Computed values

GW (G₀W₀@LDA) predicts that zinc-blende AlSb (under biaxial strain of +3% in the (001) plane) has a calculated band gap E_g of 1.14 eV. Measurements on unstrained AlSb (F-43m) find a band gap of 1.58 eV (indirect).
GLLB-SC predicts that Be1 Se1 (P4₂/mnm) has a calculated band gap E_g of 4.68 eV. When Be1 Se1 (F-43m) is measured, the band gap is 4.2 eV.
PBEsol gives Al3 As1 Sb2 (P3m1) (+3% strain along [0001], no Poisson relaxation) a calculated band gap E_g of 0.27 eV.
r²SCAN predicts that Ga1 In1 (P4/mmm) (spin polarization neglected) has a calculated band gap E_g of 0.00 eV.